Calculated properties

Nb2BS [P63/mmc] by r2SCAN => current spin polarization P (majority minus minority) 0.00 %, lowest Drude plasma frequency in any crystal direction 4.43 eV, maximum plasma frequency over all directions 5.27 eV, ρ × λ 13.2 10⁻¹⁶ Ω m², best-axis ρλ product 11.6 10⁻¹⁶ Ω m², resistivity times electron mean free path along the axis where the product is largest 17.9 10⁻¹⁶ Ω m²